DFT results

## GeSi5C2 (space group Pmm2)
PET-MAD-S 1.6 (machine-learned potential) results
cell volume: 117.7 Å³
number of formula units Z: 1

## TiNbPd8 (space group P4/m)
r²SCAN results
unit cell volume: 150.8 Å³
number of atoms in the cell: 10